Calculated properties

r²SCAN predicts that K$_3$Tl$_2$AcO$_6$ (space group C2/m) has a unit cell volume of 413.5 Å³, a number of atoms in the cell of 24 and a volume per atom of 17.23 Å³.